[strained cells' stresses (r²SCAN+rVV10)] PoSe2 in C2/m, #12: P-wave modulus M as provided to AMSET = 53 GPa
[DFT (r2SCAN)] Zr2SrF11 in Ibam, #72: average Bader volume per Sr atom = 16.3 Å^3, average Bader volume per Zr atom = 9.7 Å^3, average Bader volume per F atom = 15.7 Å^3
[DFT (r2SCAN)] Ni7Pt5 in P2: average Bader volume per Pt atom = 16.3 Å^3
[DFT (r2SCAN)] ZnLaCaGe in F-43m, #216: imaginary part of the interband dielectric function at 3 eV = 11, imaginary part of the interband dielectric function at 5 eV = 5.3
[r²SCAN+rVV10] CuC5NH5Cl3 in P-1, #2: Pugh ratio (K/G) = 2.69, longitudinal speed of sound = 4.03 km s⁻¹, shear wave velocity = 2.01 km s⁻¹, average sound velocity = 2.25 km s⁻¹, Debye characteristic temperature = 293 K, κ_ph,min = 0.85 W/(m K)
[DFT (r2SCAN)] Ca2AgSi3 in Fmmm: bulk resistivity at room temperature = 46.0 micro-ohm cm
[HSE06+SOC] ScTlSe2 in R-3m, #166, p-type carriers: Seebeck coefficient at 600 K and a carrier concentration of 1e+18 cm⁻³ = 422 uV/K, Seebeck coefficient at 600 K and a carrier concentration of 1e+19 cm⁻³ = 231 uV/K, Seebeck coefficient at 600 K and a carrier concentration of 1e+20 cm⁻³ = 81 uV/K
[r²SCAN+U] CoCuNaO4 in P2/m, #10: electronic DOS at the Fermi energy = 0.41 per eV per atom
[MN15] HfGeO4 in I4_1/a, #88: computed E_gap = 8.28 eV
[DFT (r2SCAN)] AlCu4Lu in Cmmm, #65: volume-normalized absorption cross section of a small nanosphere in water (400–700 nm) = 31 μm²/μm³, volume-normalized absorption cross section of a small nanosphere in water (700–1350 nm) = 2.9 μm²/μm³
[DFT (r2SCAN)] Cs3Cu20Te13 in Fm-3: incompressibility = 54 GPa
[DFT (r2SCAN)] ZnNa2P2O7 in P4_2/mnm, #136: V_zz at the Zn nucleus = 3.15 ×10²¹ V/m², zinc electric field gradient (EFG) asymmetry parameter = 0.00, magnitude of the Zn quadrupole coupling constant = 9.30 MHz, position of the highest-frequency peak in the zinc NQR spectrum = 2.79 MHz, V_zz at the P nucleus = 6.35 ×10²¹ V/m², phosphorus electric field gradient (EFG) asymmetry parameter = 0.32